Calculated properties

Calculations on CFe4Mn4O (#47) with DFT-PBEsol yield a volume of the conventional unit cell (10 atoms) of 107.4 Å³.
Calculations on VTaSi2 (Pmmm) with PET-OMat-S (machine-learned potential) yield a volume of the conventional unit cell (4 atoms) of 57.67 Å³.
With DFT-r2SCAN, we obtain for yuanjiangite (AuSn) a volume of the conventional unit cell (Z = 2) of 92.00 Å³.
Calculations on Fr4SnBi2Te (Cm) with r2SCAN+rVV10 yield a volume of the conventional unit cell of 933.8 Å³, a number of formula units Z of 2 and a volume per atom of 58.36 Å³.